First-principles data

Y-Ir-Co compound Y2Ir2Co in Immm, #71 / WC (remark: other calculations of this phase find no net moment) / net magnetic moment per f.u.: 1.14 μ_B
Al2CTe in I-42d, #122 / DFT-r2SCAN / total spin moment per formula unit: 0.00 μB